When Ti4TaV3Mn2 [Amm2] (+1% uniaxial strain along [100]) is calculated with DFT (PBEsol), the min. optical phonon freq. at Γ (imag. as negative) is 65.96 cm-1.
We ran DFT (PBEsol) on Cs2SrMg2S4 [C2/m] (-0.8% biaxial strain in the (001) plane) and found that its min. optical phonon freq. at Γ (imag. as negative) is 40.01 cm-1.
We ran DFT (PBEsol) on cubic BeMg3S4 [P-43m] and found that its min. optical phonon freq. at Γ (imag. as negative) is 115.7 cm-1, its mean clamped-ion dielectric constant is 4.460, its mean long-wavelength refractive index is 2.112 and its extraordinary minus ordinary refractive index is 0.000.
We ran DFT (PBEsol) on hexagonal SnTiZr [P-62m] and found that its min. optical phonon freq. at Γ (imag. as negative) is 104.2 cm-1.